[r2SCAN] AgSiBO4 [I-4]: position of the strongest infrared absorption band = 967 cm^-1, absolute infrared intensity of the most intense band = 2648 km/mol, IR intensity summed over all modes = 6298 km/mol, highest polar LO phonon frequency = 1137 cm^-1